DFT results

PET-OMAD-S (machine-learned potential) run on cubic ZrIrP (F-43m, no. 216) finished: lowest q = 0 optical phonon frequency ν_opt (minus sign if imaginary) = 186.7 cm-1, mean linear thermal expansivity at 300 K = 6.208 ppm/°C, average Grüneisen parameter at 300 K = 1.689, constant-pressure heat capacity (Cp) at 300 K = 69.78 J/(mol K), standard entropy at 298.15 K = 93.63 J/(mol K)